Computed values

| formula | symmetry | theory | conventional cell volume (16 atoms) [Å³] |
|---|---|---|---|
| LaYIr2Ga4 | Amm2 | r2SCAN meta-GGA | 309.6 |